ordered PbZr0.75Ti0.25O3(010) surface (Pm), a half-occupied layer of O termination above PbTiO and, on the other side, a half-occupied layer of O termination above PbZrO
functional: DFT-r2SCAN
average surface energy: 1.09 J/m²
filled surface-state position with respect to the VB maximum: 0.39 eV
half the trace of the mean surface stress tensor (tensile positive): 0.1 N/m